Co3PbC in Pm-3m by SevenNet-0 (machine-learned potential) -> cell volume 59.47 Å³, number of atoms in the cell 5, volume per atom 11.89 Å³